Ac2SiBr2 (space group P-3m1)
functional: rVV10
volume of the conventional unit cell: 181.8 Å³
number of atoms in the cell: 5

GaBS2 (space group P3m1)
functional: rev-vdW-DF2
cell volume V: 69.48 Å³
number of formula units Z: 1

Mg4CdZnS6 (space group P2/m)
functional: DFT-PBEsol
unit-cell volume: 210.8 Å³
number of formula units Z: 1
volume per atom: 17.56 Å³

InAlS2 (space group I4/mcm)
functional: r2SCAN+rVV10
unit cell volume: 363.7 Å³
number of formula units Z: 4

GaNO4 (space group I-4)
functional: SevenNet-l3i5+D3(BJ) (machine-learned potential)
unit cell volume (12 atoms): 133.5 Å³

Cu2CdPbS2Se2 (space group Fmm2)
functional: SevenNet-l3i5 (machine-learned potential)
unit cell volume: 780.8 Å³
number of atoms in the cell: 32
volume per atom: 24.40 Å³

CdIBr (space group R-3)
functional: DFT-PBE
volume of the conventional unit cell (hexagonal axes): 2766 Å³
number of formula units Z: 18

WMoIrPt (space group Pmm2)
functional: DFT-PBE
unit-cell volume (4 atoms): 60.90 Å³

RbCuTeS3 (space group Pmn21)
functional: r2SCAN+rVV10
cell volume: 635.5 Å³
number of formula units Z: 4

LuBS3 (space group Pna2_1)
functional: DFT-PBE
unit cell volume: 374.8 Å³
number of formula units Z: 4

Ca2CdNi2 (space group Immm)
functional: hybrid DFT (HSE06)
volume of the unit cell (Z = 2): 209.0 Å³

cubic PbTiO3 (space group Pm-3m)
functional: WC
cell volume (Z = 1): 60.40 Å³
volume per atom: 12.08 Å³